Simulation summary

## AlAgTeSe (space group Cc)
r2SCAN+rVV10 shifted to the HSE06 gap results
computed energy difference ΔE (absorption onset minus band gap): 0.23 eV
direct-transition absorption onset at α = 10 × 10⁴ cm⁻¹: 3.28 eV
α_dir(589 nm): 0.00 per μm
ideal PCE at 0.5 μm absorber thickness (direct transitions only): 15.1 %

## SnSr₆O₈ (space group Fm-3m), Sr self-interstitial (Srᵢ), in the growth that favours it most
r2SCAN with HSE06 band edges results
remark: further charges may be stable
defect formation energy with EF halfway between the VBM and CBM: -1.27 eV

## GaIr₄Sc₃ (space group Pmmm)
r2SCAN meta-GGA results
formation energy from the elements: -0.97 eV atom⁻¹

## AgNiMg₄La₂ (space group Amm2)
r2SCAN meta-GGA results
ε″ (interband, 3 eV): 8.6
ε″ (interband, 5 eV): 4.2